* CaCuSn₂ (No. 11): r2SCAN meta-GGA field gradient Vzz (Ca) 0.92 ×10²¹ V/m², field gradient's asymmetry (Ca) 0.92, quadrupole coupling size (Ca) 0.906 MHz, highest NQR line (Ca) 0.177 MHz, field gradient Vzz (Cu) -1.44 ×10²¹ V/m², field gradient's asymmetry (Cu) 0.33
* Mo2O3 (Pbcn), double counting: following, bands: r2scan, kelvin: 600: r2SCAN+DMFT at 600 K, paramagnetic paramagnet's gap by DMFT 0.0 eV, mass enhancement by DMFT 1.35, electronic heat capacity coefficient γ by DMFT, per formula unit 4.6 mJ/(mol K²), paramagnet's largest lasting local moment along one axis by DMFT 0.20 μB, largest instantaneous local moment along one axis by DMFT 1.63 μB
* Ti2PbC (P63/mmc): r2SCAN+rVV10 shear modulus 85 GPa, Young's modulus 211 GPa
* ScRhSi (No. 62): r2SCAN meta-GGA mean interband ε2 from 800 to 2500 nm 29